DFT results

We ran GGA-PBEsol on GaAlAs2 (Cm) and found that its unit cell volume (16 atoms) is 365.0 Å³ and its volume per atom is 22.81 Å³.

We ran r²SCAN+D4 on SrSiAs₂O₈ (C2/m, no. 12) and found that its unit cell volume (24 atoms) is 296.9 Å³.

When CoHf₃B₂ (Amm2, no. 38) is calculated with r²SCAN, the unit cell volume is 168.0 Å³ and the number of atoms in the cell is 12.

When Co₁₂Ir₃Pd (P-6m2, no. 187) is calculated with SevenNet-l3i5 (machine-learned potential), the unit cell volume is 194.7 Å³ and the number of formula units Z is 1.